Within HSE06+D3, a sheet of WSTe (Pmma) (3 layers) is found to have a calculated band gap of 1.5 eV.

SnCd2SSe2 (P3m1) was studied in HSE06, where its calculated band gap equals 0.3 eV.

Within HSE06, SnHfSi₂O₈ (P2/m) (in the SnGeSi₂O₈ lattice) is found to have a calculated band gap of 4.0 eV.

Within HSE06, Cu2In2TeS3 (C2) is found to have a calculated band gap of 1.1 eV.

ZrPdAuGa (F4̄3m) was studied in HSE06, where its calculated band gap equals 0.0 eV.

Within HSE06, ScTlF6 (R-3) is found to have a calculated band gap of 6.1 eV.

Within PBE0, ordered RbSr₀.₅Ca₀.₅As₀.₅P₀.₅ (Pm) (under uniaxial strain of +1.5% in the [100] direction) is found to have a calculated band gap of 2.5 eV.

Cs₂AuH (Cmcm) was studied in HSE06, where its calculated band gap equals 0.6 eV.

Gd₂Pd₆In (P3̄m1) (under uniaxial strain of +0.75% in the [0001] direction) was studied in HSE06, where its calculated band gap equals 0.0 eV.

Within r2SCAN+rVV10, CaMg₂Sb₂ (P3̄m1) (under uniaxial strain of +1.5% in the [112̄0] direction) is found to have a calculated band gap of 1.0 eV.

Bi₆ZnP₂O₁₄F₂ (C2/c) was studied in r2SCAN, where its calculated band gap equals 3.1 eV.

RaCd₂Sb₂ (Pnma) was studied in HSE06+D3, where its calculated band gap equals 0.7 eV.

Within HSE06, BaHfF6 (R-3m) is found to have a calculated band gap of 9.3 eV.

Within OFR2, Pt6GaSn (Fm-3m) (at 12 GPa) is found to have a calculated band gap of 0.0 eV.

Al4AsP3S8Se8 (C2) was studied in HSE06, where its calculated band gap equals 2.5 eV.

Ti₂NbAl (P4/mmm) (in the Ti₂MoAl lattice) was studied in HSE12s, where its calculated band gap equals 0.0 eV.

Within HSE06, Ce₄ZrO₁₀ (R3̄m) is found to have a calculated band gap of 3.3 eV.

Within revTPSS, caesium lead bromide (CsPbBr₃) (I4/mcm) (under biaxial strain of -0.8% in the (110) plane) is found to have a calculated band gap of 2.0 eV.

Within HSE06, TlBaFe₂Br₈ (P1) is found to have a calculated band gap of 1.6 eV.

Lu₇GeNb₇WO₃₂ (P2) was studied in DD-RSH-CAM with spin-orbit coupling, where its calculated band gap equals 3.1 eV.

Al₂Te₄O₁₁ (P2₁/c) was studied in HSE06, where its calculated band gap equals 4.0 eV.

MgRh₅ (P6̄2m) (under biaxial strain of -1% in the (0001) plane) was studied in PBEsol, where its calculated band gap equals 0.0 eV.

Within r2SCAN+D3(BJ), a sheet of Al₂Te₅ (C2/m) (1L nanosheet) is found to have a calculated band gap of 1.6 eV.

Within HSE06, Cs4UBr7 (C2/m) is found to have a calculated band gap of 2.8 eV.